TiPt8/ZnS(001) Schottky contact
functional: r²SCAN
interface energy: 1.09 J/m²